Computed values

rhombohedral sodium yttrium sulfide (No. 166) | r²SCAN with spin–orbit coupling | spin-orbit split-off energy: 0.10 eV | VB spin splitting: 0.00 meV | coefficient α of the SOC-induced valence-band spin splitting: 0.00 eV Å | spin-splitting energy ΔE (CB): 0.00 meV | spin-splitting strength α in the conduction band: 0.00 eV Å
hexagonal Ba2GeMg2Si (No. 187) | r²SCAN with spin–orbit coupling | spin-orbit split-off energy: 0.13 eV | VB spin splitting: 0.00 meV | spin-splitting energy ΔE (CB): 0.00 meV | spin-splitting strength α in the conduction band: 0.08 eV Å
monoclinic AsGePZn (No. 9) | r²SCAN with spin–orbit coupling | spin-orbit split-off energy: 0.19 eV | VB spin splitting: 0.00 meV | coefficient α of the SOC-induced valence-band spin splitting: 0.33 eV Å | spin-splitting energy ΔE (CB): 0.00 meV | spin-splitting strength α in the conduction band: 0.24 eV Å
tetragonal Li3SbSe4 (No. 121) | r²SCAN with spin–orbit coupling | spin-orbit split-off energy: 0.38 eV | VB spin splitting: 0.00 meV | spin-splitting energy ΔE (CB): 0.00 meV | spin-splitting strength α in the conduction band: 0.12 eV Å
cubic Cs2RbRhF6 (cesium rubidium rhodium fluoride) (No. 225) | r²SCAN with spin–orbit coupling | spin-orbit split-off energy: 0.24 eV | VB spin splitting: 0.00 meV | coefficient α of the SOC-induced valence-band spin splitting: 0.00 eV Å | spin-splitting energy ΔE (CB): 0.00 meV | spin-splitting strength α in the conduction band: 0.00 eV Å
cubic La3Cu3As4 (lanthanum copper arsenide) (No. 220) | r²SCAN with spin–orbit coupling | spin-orbit split-off energy: 0.17 eV | VB spin splitting: 0.00 meV | spin-splitting energy ΔE (CB): 0.00 meV
hexagonal lithium chloride (No. 186) | r²SCAN with spin–orbit coupling | spin-orbit split-off energy: 0.13 eV | VB spin splitting: 0.00 meV | spin-splitting energy ΔE (CB): 0.00 meV
hexagonal HLuPo (No. 187) | r²SCAN with spin–orbit coupling | spin-orbit split-off energy: 2.09 eV | VB spin splitting: 17 meV | coefficient α of the SOC-induced valence-band spin splitting: 0.33 eV Å | spin-splitting energy ΔE (CB): 12 meV
cubic Rb2CaMgBr6 (rubidium calcium magnesium bromide) (No. 225) | r²SCAN with spin–orbit coupling | spin-orbit split-off energy: 0.28 eV | VB spin splitting: 0.00 meV | coefficient α of the SOC-induced valence-band spin splitting: 0.00 eV Å | spin-splitting energy ΔE (CB): 0.00 meV | spin-splitting strength α in the conduction band: 0.00 eV Å